First-principles data

CoNi3 intermetallic (space group I4/mmm)
functional: r2SCAN+rVV10
magnetic moment: 4.12 μB/formula unit

IrBe4Al intermetallic (space group F-43m)
functional: r2SCAN+rVV10
magnetic moment: 0.00 μB/formula unit

F2 Fe2 O4 Sr3 (space group I4/mmm)
functional: r2SCAN+rVV10
remark: another spin order may be lower
magnetic moment: 7.41 μB/formula unit

RuCo2Ni2 intermetallic (space group C2/m)
functional: r2SCAN
remark: another spin order may be lower
magnetic moment: 5.75 μB/formula unit

CoPt (space group Cmcm)
functional: r2SCAN
magnetic moment: 2.5 μB/formula unit

trirutile LiTaWO6
functional: r2SCAN
magnetic moment: 0.00 μB/formula unit

zinc carbodiimide (ZnCN2) (space group R-3m)
functional: HSE06
magnetic moment: 0.00 μB/formula unit

Ni2GaAlS5 (nickel gallium aluminum sulfide) (space group R3m)
functional: r2SCAN+rVV10
magnetic moment: 0.00 μB/formula unit